DFT results

Formula & Symmetry & Theory & Volume [Å³/atom] \\
\hline
N$_{3}$Na & R-3m, No. 166 & PET-OMAD-S (machine-learned potential) & 14.6 \\